DFT results

When glassy AlCaON (25.5 at.% Al, 20 at.% Ca, 46.8 at.% O and 7.6 at.% N) is calculated with r2SCAN+rVV10 (remark: a learned potential made the glass), the volumetric mass density is 2.973 g cm⁻³, the elastic modulus is 104.093 GPa, the average cation coordination number is 4.876, the average bond length is 2.111 Å and the formation energy relative to the pure elements is -2.976 eV atom⁻¹.